First-principles data

Nb4GaGeC2 in #187 by DFT (r2SCAN) => bulk modulus 195 GPa
Hg2Cd2ZnSe5 in #5 by r2SCAN+rVV10 => mass per unit volume 6.61 g/cc, formation energy ΔEcp relative to the most competing phases 16 meV atom⁻¹, cohesion energy 2.48 eV per atom